{"compound": "Si1 Ti6 Zn1", "space_group": "P6̄m2", "method": "r2SCAN+SOC", "unit-cell volume (Z = 1) [Å³]": 125.8}
{"compound": "F1 O4 Sr2 V1", "space_group": "Pbca", "method": "r²SCAN", "unit-cell volume (Z = 8) [Å³]": 1024}
{"compound": "Br1 Ca2 P1", "space_group": "R3̄m", "method": "PET-OMAD-S (machine-learned potential)", "unit-cell volume (hexagonal axes) [Å³]": 313.5, "number of atoms in the cell": 12}
{"compound": "O4 Sc2 Zr1", "space_group": "Cmcm", "method": "r²SCAN", "unit-cell volume [Å³]": 318.9, "number of formula units Z": 4}
{"compound": "CGe3", "space_group": "Pmmn", "method": "GFN1-xTB (tight binding)", "unit-cell volume [Å³]": 145.1, "number of formula units Z": 2}
{"compound": "Al1 As2 Ga1 In2 P2", "space_group": "Cmm2", "method": "r²SCAN", "unit-cell volume [Å³]": 386.5, "number of formula units Z": 2, "volume per atom [Å³]": 24.16}
{"compound": "AlGaN2", "space_group": "P3m1", "method": "GGA-PBEsol", "unit-cell volume [Å³]": 106.2, "number of formula units Z": 3}
{"compound": "wurtzite gallium(III) arsenide", "space_group": "P6₃mc", "method": "PBE+D3(BJ)", "unit-cell volume [Å³]": 91.51, "number of formula units Z": 2}
{"compound": "In2 Mg1", "space_group": "I4/mmm", "method": "r²SCAN", "unit-cell volume (Z = 2) [Å³]": 143.0, "volume per atom [Å³]": 23.83}
{"compound": "palmierite-type barium orthovanadate", "method": "RPBE", "unit-cell volume (hexagonal axes) [Å³]": 666.9, "number of atoms in the cell": 39}
{"compound": "Ge1 O6 Si2", "space_group": "C222", "method": "GGA-PBE", "unit-cell volume (18 atoms) [Å³]": 268.2}
{"compound": "Ge2SiAs2", "space_group": "C2/m", "method": "r2SCAN0", "unit-cell volume (40 atoms) [Å³]": 990.4, "volume per atom [Å³]": 24.76}